Simulation summary

Compound & Symmetry & Case & experiment & Method & Remark & Electronic heat capacity coefficient γ [mJ/(mol K²)] \\
\hline
orthorhombic Co$_{3}$W & Pmmn & (100) surface plane, 8.1-Å-thick slab & - & PBEsol+DMFT & - & 35.044 \\
orthorhombic GaAl$_{2}$Mn$_{6}$V$_{3}$ & Immm & - & - & PBEsol+DMFT & - & 113.86 \\
monoclinic RuGdO$_{4}$ & P2$_{1}$/c & (001) surface plane, 3.6-Å-thick slab & - & PBEsol+DMFT & not the ground state & 80.58 \\
BaNb3O8 & C2/m & - & - & PBEsol+DMFT & - & 35.05 \\
La2Ni4Sb2CN & C2/m & - & - & PBEsol+DMFT & - & 20.97 \\
MoAlO2 & R-3m & at 12 GPa & - & PBEsol+DMFT & - & 2.924 \\
tetragonal PdFe$_{4}$Sc$_{5}$ & P4/mmm & - & - & PBEsol+DMFT & - & 108.7 \\
TiWMoCo & Imm2 & +1% uniaxial strain along [010], other dimensions held & - & PBEsol+DMFT & - & 15.892 \\
cubic Sn$_{2}$Mo$_{6}$O & Fm-3m & - & - & PBEsol+DMFT & - & 24.993 \\
Ni8P & I4/mmm & (110) surface, 10.3 Å film & - & PBEsol+DMFT & - & 94.95 \\
tetragonal Pd$_{2}$BaSb$_{2}$ & I4/mmm & [100] axis strained uniaxially by +2.4% & - & PBEsol+DMFT & - & 4.830 \\
cubic Mn & Pm-3n & - & Mn (I-43m): Sommerfeld coefficient = 14 mJ/(mol K²) (low-temperature calorimetry) & PBEsol+DMFT & - & 8.526 \\
tetragonal PdFeZr$_{2}$ & P4/mmm & (110) surface plane, 6.8-Å-thick slab & - & PBEsol+DMFT & - & 12.844 \\
IrNi7 & Fm-3m & - & - & PBEsol+DMFT & - & 84.96 \\
tetragonal NiAgP & I4/mmm & - & - & PBEsol+DMFT & - & 5.427 \\
orthorhombic AlCuPd$_{2}$ & Cmmm & - & - & PBEsol+DMFT & - & 3.052 \\